Calculated properties

- GeSe2 (space group Ibam): r²SCAN+rVV10 vib. entropy (50 K) 23.4 J/(mol K), vib. entropy (100 K) 50.4 J/(mol K), vib. entropy (200 K) 90.3 J/(mol K), vib. entropy (298 K) 117.6 J/(mol K), vib. entropy (600 K) 168.0 J/(mol K), vib. entropy (1000 K) 205.8 J/(mol K) [observed: GeSe2 (phase not stated): standard entropy 112.6 J/(mol K) (298.15 K)]
- CuSe2 (copper selenide) (space group Pa-3): r²SCAN+rVV10, harmonic, at constant volume harmonic heat capacity CV at 298 K (r2SCAN) 72.0 J/(mol K)